{"compound": "Sr₃Al₂O₆ (tristrontium aluminate)", "space_group": "I4/mmm, tetragonal", "method": "HSE", "average volume per atom [Å³ per atom]": 12.8}
{"compound": "PtS₃SeSn", "space_group": "C2/m, monoclinic", "method": "PET-OMAD-S (machine-learned potential)", "average volume per atom [Å³ per atom]": 22.5}
{"compound": "Al5N2PAs2", "space_group": "R3m", "method": "r²SCAN", "average volume per atom [Å³ per atom]": 17.0}
{"compound": "LiAlS2", "space_group": "I-42d", "method": "r²SCAN", "average volume per atom [Å³ per atom]": 19.8}